Computed values

[r²SCAN+D4] HoB [R-3m, No. 166] (remark: 4f moments left out; the magnetic order is undecided): magnetic moment = 0.04 μ_B/atom
[RPBE] CdMgTe2 (112) [P-4m2, No. 115] (remark: relaxed again to a volume 8% larger than its try's): RPBE ΔE_ads(*C) = 5.46 eV
[HSE06 with spin–orbit coupling] trigonal LiKSO4, CB electrons: thermoelectric power at 900 K and a carrier density of 1e+18 cm⁻³ = -570 μV K⁻¹, thermoelectric power at 900 K and a carrier density of 1e+19 cm⁻³ = -373 μV K⁻¹, thermoelectric power at 900 K and a carrier density of 1e+20 cm⁻³ = -186 μV K⁻¹
[r2SCAN] Ga2BaO4 [Ama2, No. 40]: low-frequency dielectric constant = 13.2